DFT results

r2SCAN+rVV10 run on S6 Sn1 Ta1 Zr1 (Cm, No. 8) finished: unit-cell volume = 396.9 Å³, number of atoms in the cell = 18, volume per atom = 22.05 Å³
Stillinger-Weber (force field) run on Cd2Hg2SSe3 (Pm) finished: unit-cell volume = 217.3 Å³, number of formula units Z = 1
PBEsol run on dimolybdenum trisulfide (Mo2S3) (P21/m, No. 11) finished: unit-cell volume = 159.2 Å³, number of formula units Z = 2
r²SCAN run on O6 Os1 Pb2 Sc1 (Ima2, No. 46) finished: unit-cell volume = 582.0 Å³, number of atoms in the cell = 40, volume per atom = 14.55 Å³
PBEsol run on B33 ZrPd finished: unit-cell volume (Z = 4) = 148.0 Å³, volume per atom = 18.50 Å³
PBEsol run on full-Heusler Co2MnGa finished: unit-cell volume (16 atoms) = 178.7 Å³, volume per atom = 11.17 Å³
PBE run on CdCaPCl (P-6m2) finished: unit-cell volume (Z = 1) = 110.8 Å³, volume per atom = 27.71 Å³
r2SCAN+U run on Cr1 F8 Ti1 (P-1, No. 2) finished: unit-cell volume = 850.8 Å³, number of atoms in the cell = 60